La-Zn-Sn compound La₃ZnSn in C2/m, monoclinic
functional: DFT (r2SCAN)
E_hull: 89 meV per atom
cohesion energy: 3.80 eV/atom
D(E_F): 0.74 per eV per atom
γ_bare: 8.75 mJ/(mol K²)
calculated density: 6.44 g cm⁻³
formation energy per atom including spin-orbit coupling: -0.491 eV/atom

titanium indium antimonide Ti₆InSb in Pm3̄, cubic
functional: DFT (r2SCAN)
E_hull: 1 meV per atom
cohesion energy: 4.45 eV/atom
D(E_F): 0.67 per eV per atom
γ_bare: 12.64 mJ/(mol K²)
calculated density: 5.96 g cm⁻³
formation energy per atom including spin-orbit coupling: -0.319 eV/atom

Ti4CO5 in C2
functional: r2SCAN, harmonic
high-to-low edge ratio of the lowest-lying vibrational band gap at the r2SCAN level (1 if no gap opens): 1.18
r2SCAN ZPE: 69.7 meV per atom
r2SCAN vibrational entropy at 298 K: 162 J/(mol K)
r2SCAN harmonic volumetric specific heat at 298 K: 2.973 MJ/(m³·K)

zirconium indium nitride Zr₂InN in P6₃/mmc, hexagonal
functional: DFT (r2SCAN)
constant-volume heat capacity at 50 K: 21.6 J/(mol K)
constant-volume heat capacity at 100 K: 50.8 J/(mol K)
constant-volume heat capacity at 200 K: 76.8 J/(mol K)
constant-volume heat capacity at 298 K: 87.2 J/(mol K)
constant-volume heat capacity at 600 K: 96.4 J/(mol K)
constant-volume heat capacity at 1000 K: 98.4 J/(mol K)